DFT results

Zn2ZrO4 (R-3); r²SCAN; net magnetic moment: 0.00 μB/formula unit
NdPd2Sn2 (I4/mmm); PBEsol+SOC (remark: another spin order may be lower); net magnetic moment: 3.55 μB/formula unit
Zn2PbMnO6 (R3); HLE16 (remark: another spin order may be lower); net magnetic moment: 3.0 μB/formula unit
Sc8ReAu2 (C2/m); r²SCAN; net magnetic moment: 0.00 μB/formula unit
C4P2F12 (P-1); r2SCAN+rVV10; net magnetic moment: 0.00 μB/formula unit
LaFeP (P4/nmm); r2SCAN+rVV10; net magnetic moment: 0.00 μB/formula unit
Cs2Ba (P63/mmc); r2SCAN+rVV10; net magnetic moment: 0.31 μB/formula unit
HgZnSiTe4 (I-4); r2SCAN+rVV10; net magnetic moment: 0.00 μB/formula unit
Fe3B2 (P4/mbm); PBEsol+SOC; net magnetic moment: 5.07 μB/formula unit
HfTa2W4 (P1); r²SCAN; net magnetic moment: 0.00 μB/formula unit
ScRh2H3 (Imm2); r²SCAN; net magnetic moment: 0.00 μB/formula unit
CaB2C6 (Cmmm); r²SCAN; net magnetic moment: 0.00 μB/formula unit
NpO2Cl2 (Pnma); r²SCAN; net magnetic moment: 0.00 μB/formula unit
La2ScBi3Te2 (I4/mmm); r²SCAN; net magnetic moment: 0.00 μB/formula unit
RuV2NbO8 (Cm); PBEsol (remark: another spin order may be lower); net magnetic moment: 1.01 μB/formula unit
half-Heusler GdPdSb; MVS (remark: another spin order may be lower); net magnetic moment: 7.00 μB/formula unit
ThCuAl (P-62m); r²SCAN; net magnetic moment: 0.00 μB/formula unit
Cs3Mn2FeF9 (P63/mmc); PBE+U; net magnetic moment: 0.00 μB/formula unit
ThCl2F2 (C2/m); r2SCAN+rVV10; net magnetic moment: 0.00 μB/formula unit
Cs2Cu3ZnF12 (R-3m); r²SCAN; net magnetic moment: 1.55 μB/formula unit
Y3IrPt2Sn3 (P-62m); r²SCAN; net magnetic moment: 0.00 μB/formula unit
antiperovskite Ca3SnO (Pm-3m); r²SCAN; net magnetic moment: 0.00 μB/formula unit
Bi2RuAlO6 (I4/m); LDA+U (remark: another spin order may be lower); net magnetic moment: 1.05 μB/formula unit
AuSiP (Cc); r2SCAN+D4; net magnetic moment: 0.00 μB/formula unit